Zr5ZnSn3 (P63/mcm) | r2SCAN meta-GGA | energy of formation: -0.64 eV per atom
FeSi-type OsSi (P213) | r2SCAN meta-GGA | energy of formation: -0.39 eV per atom [expt.: formation enthalpy = -65.2 kJ/mol (298 K)]
ZrTaNi (No. 69) | r2SCAN meta-GGA | energy of formation: -0.26 eV per atom
Ba2InRh3O8 (No. 160) | MS2 (remark: doubtful: it includes the strain energy of another functional's geometry) | energy of formation: -1.51 eV per atom
V6W5Mn (No. 71) | r2SCAN meta-GGA | energy of formation: -0.07 eV per atom
YScO2S (P21/m) | r2SCAN meta-GGA | energy of formation: -3.38 eV per atom
gahnite (ZnAl2O4) | HSEsol | energy of formation: -2.86 eV per atom [expt.: formation enthalpy = -493.6 kcal/mol (gahnite, 298 K)]
Tl2BiSbS4 (No. 74) | r2SCAN+rVV10 | energy of formation: -0.41 eV per atom
LuOF (F-43m) | r2SCAN meta-GGA | energy of formation: -4.08 eV per atom
HfPtO4 (I41md) | DFT (PBEsol) | energy of formation: -1.98 eV per atom
HfTi3 (P4/mmm) | PET-OMAD-S (machine-learned potential) | energy of formation: 0.08 eV per atom
Ta3WRu2 (No. 123) | r2SCAN meta-GGA | energy of formation: -0.33 eV per atom
Ti2TaMo3 (No. 156) | r2SCAN meta-GGA | energy of formation: -0.11 eV per atom
Cu5Al5Pb2 (No. 65) | r2SCAN meta-GGA | energy of formation: 0.08 eV per atom
KLiO (No. 129) | DFT-LDA (remark: doubtful: it includes the strain energy of another functional's geometry) | energy of formation: -1.66 eV per atom
ScPtCu (No. 107) | HSE06 hybrid DFT (remark: doubtful: it includes the strain energy of another functional's geometry) | energy of formation: -0.85 eV per atom
Pt6AuZn (No. 123) | r2SCAN meta-GGA | energy of formation: -0.16 eV per atom
Y5ScAl4 (No. 123) | r2SCAN meta-GGA | energy of formation: -0.35 eV per atom
Sc3O2N (No. 71) | r2SCAN meta-GGA | energy of formation: -2.90 eV per atom
Na2Cr2O7 (No. 2) | r2SCAN meta-GGA | energy of formation: -1.95 eV per atom [expt.: formation enthalpy = -1962 kJ/mol, or -1.849 eV/atom]
HfTeH2 (No. 166) | rVV10 | energy of formation: -0.50 eV per atom
ordered Ga1.5Al0.5NP (No. 6) | r2SCAN+D3(BJ) (remark: doubtful: it includes the strain energy of another functional's geometry) | energy of formation: -0.54 eV per atom
α-VO(SO4) | r2SCAN meta-GGA | energy of formation: -1.91 eV per atom [expt.: VO(SO4) (phase not stated): formation enthalpy = -1309 kJ/mol (298 K)]
SmN (No. 225) | r2SCAN meta-GGA | energy of formation: -1.75 eV per atom [expt.: formation enthalpy = -330 kJ/mol (rock salt)]